Simulation summary

When NaInS₂ (space group R-3m, No. 166) is calculated with r²SCAN, the vibrational entropy (50 K) is 11.2 J/(mol K), the vibrational entropy (100 K) is 40.0 J/(mol K), the vibrational entropy (200 K) is 91.6 J/(mol K), the vibrational entropy (298 K) is 127.6 J/(mol K), the vibrational entropy (600 K) is 194.8 J/(mol K) and the vibrational entropy (1000 K) is 245.2 J/(mol K).
We ran r²SCAN on LiCdPO₄ (space group Pna2₁, No. 33) and found that its vibrational entropy (50 K) is 9.8 J/(mol K), its vibrational entropy (100 K) is 35.7 J/(mol K), its vibrational entropy (200 K) is 88.2 J/(mol K), its vibrational entropy (298 K) is 131.6 J/(mol K), its vibrational entropy (600 K) is 229.6 J/(mol K) and its vibrational entropy (1000 K) is 311.5 J/(mol K).